{"compound": "Mg2Ni2Si3", "space_group": "C2/m", "system": "-1% uniaxial strain along [100]", "method": "r2SCAN meta-GGA", "longest Mg–X distance (X = first-shell neighbor) [Å]": 3.040, "strain averaged over the two transverse directions [%]": 0.166}